Simulation summary

With r2SCAN+rVV10, we obtain for Imma SiB3(110) on Pmc21 ScAlN2(100) [wurtzite (11-20)] a work of separation of 2.97 J/m², a shortest distance across of 1.49 Å and an interface dipole of -0.315 eV. With r2SCAN+rVV10, we obtain for the Nb(110)/BeO(101̄0) (wurtzite type) interface (remark: this method failed a lab check: a work of adhesion's change between two substrates) a work of separation of 1.04 J/m², a work of adhesion (at most twice the metal's surface energy) of 1.04 J/m² and a contact angle of 126 degrees. Calculations on LaSeF(101̄0) with a Ta₅B₆(111) overlayer with r2SCAN+rVV10 (remark: this method failed a lab check: work of separation) yield a work of separation of 0.87 J/m². Calculations on the Os(0001)/LiTaO₃(101̄0) (lithium niobate type) interface with r2SCAN+rVV10 (remark: this method failed a lab check: a work of adhesion's change between two substrates) yield a work of separation of 1.38 J/m², a work of adhesion (at most twice the metal's surface energy) of 1.38 J/m² and a contact angle of 128 degrees. With r2SCAN+rVV10, we obtain for Mg₂PN₃(100) with a Ni₂Si(001) overlayer (remark: this method failed a lab check: work of separation) a work of separation of 2.02 J/m². With r2SCAN+rVV10, we obtain for BaMg₂Sb₂(0001) with a LuMg(110) overlayer (remark: this method failed a lab check: work of separation) a work of separation of 1.18 J/m². With r2SCAN+rVV10, we obtain for the Au(001)/ZnO(101̄0) (wurtzite type) interface (remark: this method failed a lab check: a work of adhesion's change between two substrates) a work of separation of 1.26 J/m², a work of adhesion (at most twice the metal's surface energy) of 1.26 J/m² and a contact angle of 96 degrees. With r2SCAN+rVV10, we obtain for Cmcm CaSO4(010) on Fm-3m LaP(100) a work of separation of 0.32 J/m², a shortest distance across of 2.70 Å and an interface dipole of -0.50 eV. Calculations on P2/c ScNbO4(110) on P-4m2 InGaAs2(100) [zincblende (110)], fit 2 with r2SCAN+rVV10 yield a work of separation of 0.462 J/m², a shortest distance across of 2.24 Å and an interface dipole of -0.465 eV. Calculations on P-1 CaGe2O5(010) on Fm-3m MgSe(100) with r2SCAN+rVV10 yield a work of separation of 0.83 J/m², a shortest distance across of 1.95 Å and an interface dipole of -0.16 eV. Calculations on cubic CdS(110) with a Ca₂Nb₂O₇(110) overlayer with r2SCAN+rVV10 yield a work of separation of 0.40 J/m², a shortest distance across of 2.29 Å and an interface dipole of -0.38 eV. With r2SCAN+rVV10, we obtain for rhombohedral GeTe(112̄0) with an Au(111) overlayer (remark: this method failed a lab check: work of separation) a work of separation of 1.10 J/m². Calculations on CaPtO₃(011) with a HoNiSb(100) overlayer with r2SCAN+rVV10 yield a work of separation of 2.66 J/m², a shortest distance across of 1.95 Å and an interface dipole of -1.53 eV. Calculations on BaO(100) with a SrTiO₃(100) overlayer, lattice match 2 with r2SCAN+rVV10 yield a work of separation of 1.08 J/m², a shortest distance across of 1.84 Å and an interface dipole of 2.50 eV. With r2SCAN+rVV10, we obtain for CaCO₃(0001) with an ErSb(100) overlayer (remark: this method failed a lab check: work of separation) a work of separation of 0.720 J/m². Calculations on YPtSb(100) with a LiO(101̄2) overlayer with r2SCAN+rVV10 yield a work of separation of 3.06 J/m², a shortest distance across of 1.97 Å and an interface dipole of 0.634 eV. With r2SCAN+rVV10, we obtain for CoAl(100) with an Ag(100) overlayer, lattice match 3 a work of separation of 3.88 J/m², a shortest distance across of 2.68 Å and a contact potential of -0.0343 eV. Calculations on the Rh(001)/Y₂Si₂O₇(110) (thortveitite type) interface with r2SCAN+rVV10 (remark: this method failed a lab check: a work of adhesion's change between two substrates) yield a work of separation of 1.35 J/m², a work of adhesion (at most twice the metal's surface energy) of 1.35 J/m² and a contact angle of 124 degrees. Calculations on PtS(110) with a HfS₂(0001) overlayer, lattice match 2 with r2SCAN+rVV10 yield a work of separation of 0.440 J/m², a shortest distance across of 2.41 Å and an interface dipole of -0.771 eV. With r2SCAN+rVV10, we obtain for KZnF₃(100) with a LiF(100) overlayer a work of separation of 1.09 J/m², a shortest distance across of 2.05 Å and an interface dipole of -0.310 eV. Calculations on CaCN₂(011̄2) with a Si(100) overlayer with r2SCAN+rVV10 yield a work of separation of 0.833 J/m², a shortest distance across of 1.93 Å and an interface dipole of 2.45 eV. With r2SCAN+rVV10, we obtain for MgTe₂(100) with an Au(111) overlayer (remark: this method failed a lab check: work of separation) a work of separation of 0.91 J/m². With r2SCAN+rVV10, we obtain for rhombohedral Al₂O₃(011̄2) with a ZnSiO₃(100) overlayer a work of separation of 1.81 J/m², a shortest distance across of 1.89 Å and an interface dipole of -1.31 eV. Calculations on the Pt(111)/SrF₂(111) (fluorite type) interface with r2SCAN+rVV10 (remark: this method failed a lab check: a work of adhesion's change between two substrates) yield a work of separation of 0.53 J/m², a work of adhesion (at most twice the metal's surface energy) of 0.53 J/m² and a contact angle of 138 degrees. With r2SCAN+rVV10, we obtain for In(101) on ZnF2(110) (rutile structure) (remark: this method failed a lab check: a work of adhesion's change between two substrates) a work of separation of 0.51 J/m², a work of adhesion (at most twice the metal's surface energy) of 0.51 J/m² and a contact angle of 91 degrees. Calculations on the Cr(110)/Ta₂O₅(111) (B-type pentoxide type) interface with r2SCAN+rVV10 (remark: this method failed a lab check: a work of adhesion's change between two substrates) yield a work of separation of 1.86 J/m², a work of adhesion (at most twice the metal's surface energy) of 1.86 J/m² and a contact angle of 114 degrees. Calculations on SrSn(010) with a Cu(111) overlayer with r2SCAN+rVV10 yield a work of separation of 1.52 J/m², a shortest distance across of 2.67 Å and a contact potential of 2.78 eV. Calculations on GaAs(110) with a BaNb₄O₆(001) overlayer with r2SCAN+rVV10 (remark: this method failed a lab check: work of separation) yield a work of separation of 0.771 J/m². Calculations on P63/mmc La(0001) on P-3m1 Cs2PtC2(10-10) with r2SCAN+rVV10 (remark: this method failed a lab check: work of separation) yield a work of separation of 0.27 J/m². Calculations on InP(111)B with a hexagonal MoS₂(0001) overlayer with r2SCAN+rVV10 yield a work of separation of 0.351 J/m², a shortest distance across of 2.62 Å and an interface dipole of -0.274 eV. Calculations on the Ni(111)/AlF₃(112̄0) (rhombohedral trifluoride type) interface with r2SCAN+rVV10 (remark: this method failed a lab check: a work of adhesion's change between two substrates) yield a work of separation of 0.30 J/m², a work of adhesion (at most twice the metal's surface energy) of 0.30 J/m² and a contact angle of 151 degrees. With r2SCAN+rVV10, we obtain for FeAl₃Si₂(100) with a TiSb₂(110) overlayer a work of separation of 2.35 J/m², a shortest distance across of 2.66 Å and a contact potential of 0.17 eV.